Simulation summary

vdW-DF-cx predicts that YFeSi [P4/nmm] has a surface energy of the most stable facet and termination of 0.92 J/m² and a Φ (lowest-energy face, lowest-energy termination) of 2.87 eV.